Calculated properties

* GaAlP2 [I-42d], P on Ga's site, in the growth that favours it most: r²SCAN with HSE06 band edges defect formation energy of the +2 charge state for EF at the valence band edge -0.52 eV, defect formation energy of the +1 charge state for EF at the valence band edge 0.52 eV, defect formation energy of the 0 charge state for EF at the valence band edge 2.00 eV, defect formation energy of the -1 charge state for EF at the valence band edge 4.03 eV, defect formation energy of the -2 charge state for EF at the valence band edge 6.58 eV
* rhombohedral SrLaSbTe [R3m], Y_Sr defect, at the defect's most favorable μ limit: r²SCAN+rVV10 with HSE06 band edges defect formation energy of the +1 charge state for EF at the valence band edge -0.67 eV, defect formation energy of the 0 charge state for EF at the valence band edge 0.22 eV
* orthorhombic Cd2ZnSe3 [Imm2], v_Cd defect, at the defect's most favorable μ limit: r²SCAN+rVV10 with HSE06 band edges defect formation energy of the +3 charge state for EF at the valence band edge 2.02 eV, defect formation energy of the +2 charge state for EF at the valence band edge 1.77 eV, defect formation energy of the 0 charge state for EF at the valence band edge 2.37 eV, defect formation energy of the -1 charge state for EF at the valence band edge 2.46 eV, defect formation energy of the -2 charge state for EF at the valence band edge 3.33 eV
* tetragonal Y4Si2O7S3 [I41/amd], Sm_Y defect, Wyckoff site 16h, x = 0, y = 0.01, z = 0.34, growth conditions giving the lowest defect formation energy: r²SCAN with HSE06 band edges defect formation energy of the 0 charge state for EF at the valence band edge 0.03 eV
* orthorhombic BaYCuSe3 [Cmcm], Co_Cu defect, at the defect's most favorable μ limit: r²SCAN+rVV10 with HSE06 band edges (remark: further charges may be stable) defect formation energy of the +1 charge state for EF at the valence band edge -0.63 eV, defect formation energy of the 0 charge state for EF at the valence band edge 0.27 eV
* monoclinic Ga2S3 [Cc], Si_Ga defect, Wyckoff position 4a at (0.16, 0.4, 0.49), chemical potentials most favourable to the defect: r²SCAN with HSE06 band edges (remark: further charges may be stable) defect formation energy of the +1 charge state for EF at the valence band edge -0.75 eV, defect formation energy of the -1 charge state for EF at the valence band edge 3.92 eV
* Ca5Si2N6 [C2/m], interstitial Si, in the growth that favours it most: r²SCAN with HSE06 band edges defect formation energy of the +4 charge state for EF at the valence band edge -2.85 eV, defect formation energy of the +1 charge state for EF at the valence band edge 2.62 eV, defect formation energy of the 0 charge state for EF at the valence band edge 4.67 eV, defect formation energy of the -1 charge state for EF at the valence band edge 7.01 eV, defect formation energy of the -2 charge state for EF at the valence band edge 10.05 eV
* BaGeTeO6 [P312], interstitial O, in the growth that favours it most: r²SCAN with HSE06 band edges defect formation energy of the 0 charge state for EF at the valence band edge 2.80 eV, defect formation energy of the -1 charge state for EF at the valence band edge 6.47 eV, defect formation energy of the -2 charge state for EF at the valence band edge 11.56 eV
* cubic Sr2NF [Fd-3m], v_F defect, at the defect's most favorable μ limit: r²SCAN with HSE06 band edges defect formation energy of the -1 charge state for EF at the valence band edge 2.22 eV
* rhombohedral Cd4TeSe3 [R3m], Te_Se defect, Wyckoff position 3a at (0, 0, 0.06), chemical potentials most favourable to the defect: r²SCAN+rVV10 with HSE06 band edges defect formation energy of the 0 charge state for EF at the valence band edge 0.02 eV
* Sr3Ga2P4 [C2/c], Ga on P's site, site 8f at 0.12 0.32 0.02, in the growth that favours it most: r²SCAN with HSE06 band edges defect formation energy of the +2 charge state for EF at the valence band edge 1.35 eV, defect formation energy of the +1 charge state for EF at the valence band edge 1.47 eV, defect formation energy of the 0 charge state for EF at the valence band edge 1.83 eV, defect formation energy of the -1 charge state for EF at the valence band edge 2.53 eV, defect formation energy of the -2 charge state for EF at the valence band edge 3.97 eV
* orthorhombic Ca2ZrO4 [Pbam], v_O defect, 4g site at (0.23, 0.04, 0), under growth conditions most favorable to the defect: r²SCAN with HSE06 band edges (remark: further charges may be stable) defect formation energy of the +2 charge state for EF at the valence band edge -6.03 eV, defect formation energy of the +1 charge state for EF at the valence band edge -2.84 eV, defect formation energy of the 0 charge state for EF at the valence band edge 1.30 eV
* burpalite (Na2CaZrSi2O7F2), P_Si defect, 4e site, x = 0.1, y = 0.12, z = 0.67, in the growth limit that most favours the defect: r²SCAN with HSE06 band edges (remark: further charges may be stable) defect formation energy of the +1 charge state for EF at the valence band edge -3.41 eV, defect formation energy of the -1 charge state for EF at the valence band edge 6.75 eV
* cubic Y3Au3Bi4 [I-43d], Sn_Bi defect, at the defect's most favorable μ limit: r²SCAN+rVV10 with HSE06 band edges defect formation energy of the 0 charge state for EF at the valence band edge 0.62 eV, defect formation energy of the -1 charge state for EF at the valence band edge 0.68 eV
* tungstenite (WS2) [P63/mmc], Y_W defect, at the defect's most favorable μ limit: r²SCAN+rVV10 with HSE06 band edges (remark: further charges may be stable) defect formation energy of the +1 charge state for EF at the valence band edge 4.68 eV, defect formation energy of the 0 charge state for EF at the valence band edge 3.96 eV, defect formation energy of the -1 charge state for EF at the valence band edge 4.08 eV
* orthorhombic AgTaS3 [Cmcm], v_Ta defect, at the defect's most favorable μ limit: r²SCAN with HSE06 band edges (remark: further charges may be stable) defect formation energy of the +1 charge state for EF at the valence band edge 2.61 eV, defect formation energy of the -1 charge state for EF at the valence band edge 2.84 eV, defect formation energy of the -2 charge state for EF at the valence band edge 3.96 eV, defect formation energy of the -3 charge state for EF at the valence band edge 4.41 eV